* Li5Rb2B7O14 (Ama2): r2SCAN single-crystal elastic constant C44 36.5 GPa, single-crystal elastic constant C55 45.5 GPa, single-crystal elastic constant C66 8.1 GPa
* NaKCsH3 (P21/m): r2SCAN energy above the ground-state hull 21 meV/atom, cohesive energy of the solid 1.86 eV per atom, calculated density 2.46 g cm⁻³
* C7H4N2F2 (P-1): r²SCAN+rVV10 2p-projected electron count per C site in the occupied bands 2.6, occupied C 2p band center relative to the valence band maximum -4.82 eV, 1s-projected electron count per H site in the occupied bands 0.7, occupied H 1s band center relative to the valence band maximum -5.35 eV, 2p-projected electron count per N site in the occupied bands 3.5, occupied N 2p band center relative to the valence band maximum -2.79 eV
* In3BN2P2 (P-4m2): sX-LDA computed electronic band gap 0.0 eV
* SnZnCu2S4 (P-42c): HSE06 + SOC Seebeck coefficient along a at zero doping and T = 900 K -389 μV K⁻¹, thermoelectric power of the undoped crystal parallel to the c axis at 900 K -373 μV K⁻¹
* ordered Ga0.2Al0.8N (I4/m), +1.5% axial strain in the [001] direction: PBEsol mean atomic volume 9 Å^3/atom
* CoSn(10-10) deposited on Au(100), coincidence cell 3: r²SCAN+rVV10 W_sep 2.51 J/m², minimum distance across the interface d_min 2.50 Å, ΔΦ (CoSn relative to Au) -0.782 eV
* BaAs8 (P-1): r2SCAN total magnetic moment per atom 0.0 Bohr magnetons per atom
* CdMg2O3 (Cc), 300 K: r2SCAN frequency ω at which the normalized cumulative κ_L reaches 50% 55 cm-1, frequency ω at which the normalized cumulative κ_L reaches 90% 236 cm-1
* α-cristobalite GeO2 (P41212), holes in the valence band: r²SCAN + SOC thermopower S with 1e+18 carriers/cm³ at 300 K 641 μV K⁻¹, thermopower S with 1e+19 carriers/cm³ at 300 K 443 μV K⁻¹, thermopower S with 1e+20 carriers/cm³ at 300 K 253 μV K⁻¹, thermopower S with 1e+21 carriers/cm³ at 300 K 118 μV K⁻¹
* Ti3Ge2Si4 (C222): PBEsol bulk modulus 145 GPa
* R3m NiS(11-20) on Cmce P(010): r²SCAN+rVV10 minimum distance across the interface d_min 2.17 Å
* RhRb2Br2F4 (I4/mmm): r2SCAN DOS effective mass m_d* of the conduction band 10 mₑ, effective conduction band density of states (300 K) 8.3e+20 cm⁻³, separation between the lowest conduction band and the next one of the same spin 1.49 eV, separation between the spin-up and spin-down conduction band minima 1.06 eV, hole effective mass 2.7 mₑ, density-of-states mass m_d* for holes 2.9 mₑ
* ZnMnIn2F6 (Fm-3m), -2% equibiaxial strain in (110): HSE06 total magnetic moment per atom 0.5 Bohr magnetons per atom
* CaFr2Cl4 (I4/mmm): r²SCAN+rVV10 hole effective mass in the ab plane 7.6 mₑ, hole effective mass along [001] 4.2 mₑ
* AgPt2Ca3 (Cmmm): r2SCAN real part of the relative permittivity at 633 nm -13, dielectric loss factor ε″ at 633 nm wavelength 12